DFT results

Crystal	Symmetry	System	experimental value	Method	VRH Poisson's ratio	Longitudinal acoustic velocity (polycrystalline average) [km s⁻¹]	Aggregate shear-wave velocity VS [km s⁻¹]	Debye temperature derived from elastic moduli [K]
ScZrRuIr	F4̄3m, No. 216	-	-	LDA	0.317	5.361	2.776	365.6
RbKZnSe	F-43m	on the lattice of RbKZnTe	-	PBEsol	0.252	2.346	1.351	136.2
Sr₃AlO	Pm3̄m, No. 221	-	-	HSE06	0.368	3.991	1.822	202.2
Ir₃WO₈	Immm, No. 71	-	-	PBEsol	0.363	5.946	2.759	419.2
WMg6	Fm-3m	-	-	PBEsol	0.291	5.048	2.741	327.1
MgZr₃C	Pm3̄m, No. 221	-	-	PBEsol	0.225	6.650	3.963	490.1
KBaAs	F4̄3m, No. 216	-	-	PBEsol	0.296	3.290	1.771	174.7
Hf₃Pd	Pm3̄n, No. 223	-	-	r2SCAN	0.388	3.647	1.561	194.6
C15 NbCo₂	Fd3̄m, No. 227	-	Debye temperature 495 K (MgCu2 type, calorimetric, extrapolated to 0 K)	vdW-DF	0.292	6.381	3.456	486.8
Ir₃CuN	Pm3̄m, No. 221	-	-	vdW-DF-C09	0.355	4.917	2.333	332.3